{"formula": "trigonal Li5NpO6", "sg": "P3_112, no. 151", "case": "element: Np", "xc": "harmonic phonons in HSE06 (as a correction to r2SCAN's)", "high-to-low edge ratio of the lowest-lying vibrational band gap with the HSE06 hybrid functional (1 for a gapless spectrum)": 1.00, "zero-point vibrational energy calculated with HSE06 [meV atom⁻¹]": 64.6, "lattice vibrational entropy at 298 K from HSE06 harmonic phonons [J/(mol K)]": 223, "lattice heat capacity at 298 K from HSE06 harmonic phonons [J/(mol K)]": 234, "mean vibration frequency ⟨ω⟩ of neptunium atoms at the HSE06 level [cm^-1]": 187, "HSE06-calculated mean force constant of the neptunium sublattice [N/m]": 977}